Formula	Symmetry	Theory	Remark	Magnetic moment per formula unit [μB]
Zn2SiTe4	I-42m, #121	r²SCAN+rVV10	-	0.00
ThGe3	Cmcm	r²SCAN+rVV10	-	0.00
vanadium sulfide (VS2)	R3, #146	r²SCAN+rVV10	the magnetic order is undecided	0.05
mercury zinc selenide (HgZnSe2)	I-42d, #122	r²SCAN+rVV10	-	0.00